DFT results

We ran DFT-r2SCAN on HgSnTeO6 [P-31c, #163] and found that its effective mass of electrons is 0.22 mₑ.